formula & space group & theory & result \\
\hline
monoclinic WMo$_2$S$_6$ & Cm & PBE+D3(BJ) & conventional cell volume (Z = 2) 310.2 Å³ \\
triclinic LuAl$_7$Si$_{16}$O$_{40}$(O$_2$)$_4$ & P1 & r²SCAN+rVV10 & cell volume V 884.9 Å³; number of atoms in the cell 72 \\
SnSiO4 & Cmmm & vdW-DF-cx & volume of the conventional unit cell 122.9 Å³; number of formula units Z 2; volume per atom 10.24 Å³ \\
monoclinic SrPbTi$_2$SnO$_8$ & Cm & DFT (PBEsol) & unit cell volume 363.1 Å³; number of formula units Z 2 \\
CsPO3 & P213 & r²SCAN0 & unit cell volume 1216 Å³; number of atoms in the cell 60 \\
orthorhombic TiCr$_2$Ge$_6$ & C222 & BLYP & cell volume (18 atoms) 292.6 Å³ \\
NiPd3O4 & Cmmm & r²SCAN+U & conventional cell volume 194.1 Å³; number of atoms in the cell 16 \\
Cu3Al5 & Cmm2 & r2SCAN meta-GGA & unit cell volume (Z = 2) 223.1 Å³ \\
trigonal MoIrAgCu & P3m1 & DFT (PBE) & cell volume (Z = 1) 60.76 Å³ \\
cubic ScLiZnAl & F$\bar{4}$3m & DFT-LDA & unit-cell volume (16 atoms) 241.5 Å³ \\
Nd3(OH)9·4H2O & Pm & r²SCAN+rVV10 & conventional cell volume (Z = 2) 590.7 Å³ \\
orthorhombic SrPd$_2$Pt$_2$Ag & Imm2 & DFT (PBEsol) & unit cell volume (Z = 2) 215.4 Å³ \\